formula	symmetry	case	method	result
SrSe3	Aea2, orthorhombic	-	r2SCAN+rVV10	mean electron effective mass 0.51 m_e
ordered W0.5Mo0.5S2	Amm2, orthorhombic	W-site Nb	DFT-HSE06	transition level above valence band (0/-1) 0.10 eV; transition level below conduction band (0/-1) 1.43 eV